Simulation summary

r2SCAN meta-GGA gives Sm2OS2 [P21/c] a mean on-site force constant Φii of Sm of 167 N/m, a mean on-site force constant Φii of O of 158 N/m and a mean on-site force constant Φii of S of 103 N/m.

HSE06 hybrid DFT gives the In 3d5/2 core level of In3GaP4 [P-43m] a VBM-referenced binding energy (BE) of 441.09 eV.

r2SCAN meta-GGA predicts that LaZn2Al [Amm2] has a partial DOS of La 5d states at EF per eV and La atom of 0.62, a partial DOS of La 4f states at EF per eV and La atom of 0.059, a partial DOS of Zn 3d states at EF per eV and Zn atom of 0.008 and a partial DOS of Al 3p states at EF per eV and Al atom of 0.24.

r2SCAN meta-GGA predicts that Y2PdAu3Ge4 [P-4m2] has an electric field gradient Vzz at Y of 2.86 ×10²¹ V/m², an EFG asymmetry parameter η at the Y site of 0.17 and an EFG asymmetry parameter η at the Pd site of 0.00.

r2SCAN meta-GGA gives Sr2CuF7 [C2/c] an elastic tensor component C44 of 4.4 GPa, an elastic tensor component C55 of 9.5 GPa, an elastic tensor component C66 of 19.4 GPa, an elastic tensor component C15 of 0.2 GPa, an elastic tensor component C25 of 4.8 GPa and an elastic tensor component C35 of 2.7 GPa.

r2SCAN meta-GGA predicts that UCrB4 [Pbam] has an elastic tensor component C44 of 236 GPa, an elastic tensor component C55 of 230 GPa and an elastic tensor component C66 of 260 GPa.

the study of a defect in DD-RSH-CAM (with r²SCAN+rVV10's lattice and size correction) predicts that H in an interstitial position (H_{i}) in HgP6ON10 [C2/m] has an interstitial H donor level below the CBM (DD-RSH-CAM) of 1.14 eV, a defect acceptor ionization energy EA − EV from DD-RSH-CAM of 3.87 eV, a deepest defect level from the nearest band edge (DD-RSH-CAM) of 1.14 eV and a ΔE_form(H_i, q = +1, EF = E_VBM) from DD-RSH-CAM with a H2(g) reservoir of -2.28 eV.

When SnSe2 (P-3m1) is measured, the cohesive energy is 3.03 eV per atom (heats of formation). When SnSe2 (trigonal, P-3m1) is measured, the density is 6.01 g/cm³. r²SCAN+rVV10 gives SnSe2 [C2/m] (non-spin-polarized) a mass density of 4.50 g/cm3 and an energy of cohesion of 3.27 eV/atom.

r²SCAN+U gives Li4Cu3CrO8 [R-3m] a net magnetic moment μ of 0.0 μ_B/atom.

r²SCAN+rVV10 gives Zn(H2PO4)2·2H2O [P21/c] an E_hull of 0.0 meV per atom, an energy of cohesion of 4.27 eV/atom and a mass density of 2.68 g/cm3.

r²SCAN shifted to the HSE06 gap gives Na3Ca2ReO6 [C2/m] a computed E_onset − Eg of 0.02 eV, a direct-transition absorption onset at α = 10 × 10⁴ cm⁻¹ of 1.87 eV, a direct optical absorption coefficient α at λ = 589 nm of 0.00 per μm and a maximum theoretical PV efficiency for a 0.5-micrometer-thick absorber (direct absorption only) of 11.3 %.

HSE06 + spin-orbit coupling predicts that Bi2Te3 [R3m] has an intrinsic S at T = 300 K (DOS scattering model) of -408 uV/K, an intrinsic S at T = 600 K (DOS scattering model) of -252 uV/K and an intrinsic S at T = 900 K (DOS scattering model) of -192 uV/K.

RPA+ on r²SCAN's orbitals gives interstitial He (He_{i}) diffusion in wurtzite ZnO (net charge 0) (remark: this method missed its lab check) a ΔEm ([0 0 1] direction) of 0.98 eV.

r2SCAN meta-GGA gives ScMn6Ga6 [Imm2] an elastic tensor component C44 of 61.8 GPa, an elastic tensor component C55 of 58.7 GPa and an elastic tensor component C66 of 63.0 GPa.

r2SCAN meta-GGA predicts that CaYPt2 [Amm2] has a 450 nm reflectance of 47 %, a 550 nm reflectance of 52 %, a 633 nm reflectance of 49 % and a 650 nm reflectance of 48 %.

WC predicts that Mg4CuGa [I422] has an average DOS within approximately ±0.2 eV of the Fermi level of 0.363 states/eV per atom.

r2SCAN meta-GGA gives LaIr2P [Cmcm] a volume-normalised absorption cross-section of a small spherical particle in water over 400–700 nm of 11 μm²/μm³ and a volume-normalised absorption cross-section of a small spherical particle in water over 700–1350 nm of 3.9 μm²/μm³.

r2SCAN meta-GGA predicts that RbCuMnS3 [P2_1/m] has an avg. Bader charge (Rb) of 0.82 e, an avg. Bader charge (Cu) of 0.51 e, an avg. Bader charge (Mn) of 1.35 e and an avg. Bader charge (S) of -0.89 e.

HSE03 predicts that MgMnNi4Au2N2 [I4/mmm] (-3% (100) biaxial strain) (remark: not the ground state) has a computed bandgap of 0.0 eV.

r²SCAN+rVV10 predicts that Sr3PbO4 [I4mm] has a formation energy of -2.4 eV/atom.

r2SCAN meta-GGA gives Pd4BiAs [P2_1/m] a magnitude of e²qQ/h at the As site of 68.6 MHz and a highest ν_NQR(As) of 38.4 MHz.

HSE06 hybrid DFT predicts that Ca4BiNSe [Cmcm] has a computed bandgap of 1.5 eV.

PBEsol, with the gap widened to HSE06's predicts that MgGeAs2 [I-42d] (carriers: electrons) has an electronic dielectric constant with a scissor shift to the HSE06 band gap of 9.8 and a static relative permittivity εr with the bandgap opened to match HSE06 of 12.0.

HSE06 hybrid DFT predicts that Ca5In2P6 [Pbam] has a computed bandgap of 1.2 eV.

r²SCAN+rVV10 predicts that Cs2Zn2S3 [C2/m] has a computed lowest direct bandgap of 2.43 eV.

r²SCAN+rVV10 gives AgAuIn2S4 [I-42m] a mass density of 5.73 g/cm3, an energy relative to competing phases of 92 meV per atom and an energy of cohesion of 3.50 eV/atom.

r2SCAN meta-GGA gives a neutral Mg vacancy in MgHf2O5 [Cmcm] (Mg-rich) a Δμ_tot of 0.0 Bohr magnetons.

r²SCAN+rVV10 gives KHgI3 [Pna2_1] a net magnetic moment μ of 0.0 μ_B/atom.

r²SCAN+SOC gives IrAgCu2 [P4/mmm] (under an applied pressure of 5 GPa) a volume per atom of 13 Å^3/atom.

r²SCAN+rVV10 predicts that GdZrSb [I4/mmm] (remark: metallic, and in good metals electrons carry most of the heat) has a ratio of bulk to shear moduli (K/G) of 2.04, a longitudinal sound velocity of 4.19 km/s, a sound velocity vT (shear mode) of 2.28 km/s, a vm of 2.54 km/s, a Debye temp. of 257 K and a minimum phonon thermal conductivity of 0.56 W/(m K).

PET-OMat-S (machine-learned potential) gives Ga5PAs2Sb2 [Imm2] a lowest optical-branch frequency at the BZ center (negative for an imaginary mode) of 47.07 cm-1.

r²SCAN with HSE06 band edges predicts that the Si(111)/BaSi interface, with Sr segregation (remark: this method failed its lab check) has an n-type Schottky barrier height of 0.67 eV and a p-type Schottky barrier height of 0.45 eV.